Simulation summary

formula  symmetry  method  result
CdTe  P6222  PBE+D3  unit-cell volume (6 atoms) 187.3 Å³; volume per atom 31.21 Å³
TiPt5Ga  P4/mmm  DFT-r2SCAN  unit cell volume 109.8 Å³; number of formula units Z 1
ZrAs2  No. 62  DFT-PBEsol  unit cell volume 223.1 Å³; number of atoms in the cell 12
B2 MgAu  Pm-3m  SevenNet-l3i5 (machine-learned potential)  unit cell volume 36.21 Å³; number of atoms in the cell 2; volume per atom 18.10 Å³
Ra2Pb  Fm-3m  DFT-HSE06  unit cell volume (Z = 4) 668.0 Å³; volume per atom 55.67 Å³
Ti2InC  No. 194  DFT-r2SCAN  cell volume 120.1 Å³; number of formula units Z 2
BaCoGaN2  No. 1  DFT-r2SCAN  cell volume V 1367 Å³; number of formula units Z 16
NbWHf2O8  Immm  DFT-PBEsol  cell volume 287.1 Å³; number of formula units Z 2; volume per atom 11.96 Å³
MgZr3Co2  P4/mmm  DFT-PBEsol  cell volume V (Z = 1) 107.7 Å³
PtPdAuGa  No. 99  PET-OMAD-S (machine-learned potential)  volume of the conventional unit cell 60.13 Å³; number of formula units Z 1
InIr  Pm-3m  PET-OMat-S (machine-learned potential)  unit cell volume 34.49 Å³; number of formula units Z 1
InGeSe  No. 166  HSE06+D3  unit cell volume (hexagonal axes, 18 atoms) 473.4 Å³